DFT results

r²SCAN+rVV10 run on CsSb2Se4 [No. 2] finished: stiffness coefficient c44 = 20.4 GPa, stiffness coefficient c55 = 12.9 GPa, stiffness coefficient c66 = 12.7 GPa, stiffness coefficient c14 = 0.1 GPa, stiffness coefficient c15 = 0.6 GPa, stiffness coefficient c16 = 7.4 GPa
r²SCAN run on La2TeO5 [No. 14] finished: stiffness coefficient c44 = 42.9 GPa, stiffness coefficient c55 = 50.3 GPa, stiffness coefficient c66 = 40.2 GPa, stiffness coefficient c15 = 13.2 GPa, stiffness coefficient c25 = 9.4 GPa, stiffness coefficient c35 = 17.0 GPa
r²SCAN run on Fe-Ni-Ga compound Fe5Ni6Ga [No. 71] finished: stiffness coefficient c11 = 235 GPa, stiffness coefficient c12 = 163 GPa, stiffness coefficient c13 = 143 GPa, stiffness coefficient c22 = 283 GPa, stiffness coefficient c23 = 158 GPa, stiffness coefficient c33 = 230 GPa
r²SCAN run on Y-Pt-Cu-Al compound Y2PtCuAl4 [No. 38] finished: stiffness coefficient c44 = 63.1 GPa, stiffness coefficient c55 = 64.2 GPa, stiffness coefficient c66 = 106 GPa
r²SCAN run on bismuth magnesium zinc oxide (Bi3MgZn2O8) [No. 2] finished: stiffness coefficient c44 = 35.5 GPa, stiffness coefficient c55 = 36.2 GPa, stiffness coefficient c66 = 41.3 GPa, stiffness coefficient c14 = -5.9 GPa, stiffness coefficient c15 = 8.8 GPa, stiffness coefficient c16 = -9.5 GPa
r²SCAN run on barium calcium fluoride (Ba2CaF6) [No. 71] finished: stiffness coefficient c11 = 98.0 GPa, stiffness coefficient c12 = 49.2 GPa, stiffness coefficient c13 = 46.7 GPa, stiffness coefficient c22 = 117 GPa, stiffness coefficient c23 = 48.8 GPa, stiffness coefficient c33 = 107 GPa
r²SCAN run on Sc-Pt-Cu-In compound Sc3Pt2CuIn3 [No. 189] finished: stiffness coefficient c11 = 199 GPa, stiffness coefficient c12 = 82.7 GPa, stiffness coefficient c13 = 86.8 GPa, stiffness coefficient c33 = 134 GPa, stiffness coefficient c44 = 69.0 GPa
r²SCAN run on barium rhodium boride (Ba2Rh5B4) [No. 69] finished: stiffness coefficient c11 = 310 GPa, stiffness coefficient c12 = 81.4 GPa, stiffness coefficient c13 = 83.4 GPa, stiffness coefficient c22 = 208 GPa, stiffness coefficient c23 = 97.8 GPa, stiffness coefficient c33 = 314 GPa
r²SCAN run on Ti-Sn compound TiSn [No. 62] finished: stiffness coefficient c44 = 30.4 GPa, stiffness coefficient c55 = 37.1 GPa, stiffness coefficient c66 = 87.0 GPa
r²SCAN run on Ca-Mg-In compound CaMg4In2 [No. 136] (remark: elastically unstable) finished: stiffness coefficient c11 = 41.9 GPa, stiffness coefficient c12 = 46.6 GPa, stiffness coefficient c13 = 24.8 GPa, stiffness coefficient c33 = 88.5 GPa, stiffness coefficient c44 = 24.3 GPa, stiffness coefficient c66 = 23.3 GPa
r²SCAN run on sodium barium rhenium nitride (NaBa2ReN4) [No. 11] finished: stiffness coefficient c11 = 130 GPa, stiffness coefficient c12 = 37.2 GPa, stiffness coefficient c13 = 52.8 GPa, stiffness coefficient c22 = 119 GPa, stiffness coefficient c23 = 39.6 GPa, stiffness coefficient c33 = 70.6 GPa
r²SCAN run on AuGeP [No. 160] finished: stiffness coefficient c11 = 116 GPa, stiffness coefficient c12 = 26.1 GPa, stiffness coefficient c13 = 38.2 GPa, stiffness coefficient c33 = 339 GPa, stiffness coefficient c44 = 16.3 GPa, stiffness coefficient c14 = 2.4 GPa
r²SCAN+rVV10 run on InCuSiSe4 [No. 82] finished: stiffness coefficient c16 = -1.3 GPa
r²SCAN run on neodymium palladium germanide (NdPd2Ge2) [No. 139] finished: stiffness coefficient c11 = 183 GPa, stiffness coefficient c12 = 63.7 GPa, stiffness coefficient c13 = 101 GPa, stiffness coefficient c33 = 180 GPa, stiffness coefficient c44 = 53.9 GPa, stiffness coefficient c66 = 33.2 GPa
r²SCAN run on magnesium nickel hydride (Mg2NiH4) [No. 15] finished: stiffness coefficient c46 = 1.3 GPa
r²SCAN+rVV10 and r²SCAN run on Sb3AsS6 [No. 26] finished: stiffness coefficient c11 = 103 GPa, stiffness coefficient c12 = 24.4 GPa, stiffness coefficient c13 = 17.9 GPa, stiffness coefficient c22 = 38.9 GPa, stiffness coefficient c23 = 15.2 GPa, stiffness coefficient c33 = 29.6 GPa